## Sr₂CoO₂Cl₂ (space group I4/mmm)
r2SCAN+U and HSE06 results
electronic dielectric constant: 3.51
ionic permittivity: 7.10
n: 1.87
optical anisotropy Δn: 0.038
below-gap reflectance: 0.093
electronic polarizability αe: 13.6 Å³ per formula unit